{"formula": "InMg₂BaGe", "sg": "No. 107", "xc": "DFT-r2SCAN", "modulus of rigidity [GPa]": 32.9, "modulus of elasticity in tension [GPa]": 78.6, "Poisson's ratio σ": 0.19, "mass density [g/cm^3]": 4.57, "bulk modulus under hydrostatic loading [GPa]": 42.6, "A_U": 0.25}
{"formula": "PtMn₂BiO₈", "sg": "No. 65", "xc": "r2SCAN+U", "modulus of rigidity [GPa]": 84.9, "modulus of elasticity in tension [GPa]": 224, "Poisson's ratio σ": 0.32, "mass density [g/cm^3]": 8.06, "bulk modulus under hydrostatic loading [GPa]": 204, "A_U": 2.8}
{"formula": "ottemannite Sn₂S₃", "sg": "No. 62", "xc": "r2SCAN+rVV10", "modulus of rigidity [GPa]": 19.2, "modulus of elasticity in tension [GPa]": 47.7, "Poisson's ratio σ": 0.24, "mass density [g/cm^3]": 4.67, "bulk modulus under hydrostatic loading [GPa]": 27.0, "A_U": 1.5, "lab value": "density = 4.87 g/cm³ (ottemannite, synthetic)"}
{"formula": "Ca3Mn2Si3O12", "sg": "I41/a", "xc": "r2SCAN+U", "modulus of rigidity [GPa]": 64, "modulus of elasticity in tension [GPa]": 167}
{"formula": "RuNiCl₆", "sg": "No. 163", "xc": "r2SCAN+U+rVV10", "modulus of rigidity [GPa]": 14, "modulus of elasticity in tension [GPa]": 35}
{"formula": "InAgMg₁₄", "sg": "No. 123", "xc": "DFT-r2SCAN", "modulus of rigidity [GPa]": 15, "modulus of elasticity in tension [GPa]": 41}
{"formula": "GaBa₅I₅", "sg": "No. 12", "xc": "r2SCAN+rVV10", "modulus of rigidity [GPa]": 8.1, "modulus of elasticity in tension [GPa]": 20.2, "Poisson's ratio σ": 0.25, "mass density [g/cm^3]": 4.47, "bulk modulus under hydrostatic loading [GPa]": 12.2, "A_U": 3.6}
{"formula": "Cs6BaCl8", "sg": "Fm-3m", "xc": "DFT-r2SCAN", "modulus of rigidity [GPa]": 6, "modulus of elasticity in tension [GPa]": 15}
{"formula": "GaCo₂Ge₂", "sg": "No. 164", "xc": "DFT-PBEsol", "modulus of rigidity [GPa]": 65, "modulus of elasticity in tension [GPa]": 172}
{"formula": "RuTaP", "sg": "No. 62", "xc": "DFT-r2SCAN", "modulus of rigidity [GPa]": 126, "modulus of elasticity in tension [GPa]": 330, "Poisson's ratio σ": 0.31, "mass density [g/cm^3]": 12.4, "bulk modulus under hydrostatic loading [GPa]": 284, "A_U": 0.19}
{"formula": "C₆H₆AgNO₄", "sg": "No. 14", "xc": "r2SCAN+rVV10", "modulus of rigidity [GPa]": 9.9, "modulus of elasticity in tension [GPa]": 26.4, "Poisson's ratio σ": 0.33, "mass density [g/cm^3]": 2.58, "bulk modulus under hydrostatic loading [GPa]": 21.7, "A_U": 5.3}
{"formula": "8H-ZnS", "sg": "No. 186", "xc": "DFT-r2SCAN", "modulus of rigidity [GPa]": 35.7, "modulus of elasticity in tension [GPa]": 93.0, "Poisson's ratio σ": 0.30, "mass density [g/cm^3]": 4.13, "bulk modulus under hydrostatic loading [GPa]": 78.4, "A_U": 0.17, "lab value": "ZnS (cubic, F-43m): bulk modulus = 78 GPa (polycrystal, 293 K, isotropic average from single-crystal data); ZnS (phase not stated): Young's modulus = 74 GPa (standard grade), Poisson's ratio = 0.3, density = 4.09 g/cm³ (300 K); ZnS (β, F-43m): shear modulus = 31.2 GPa"}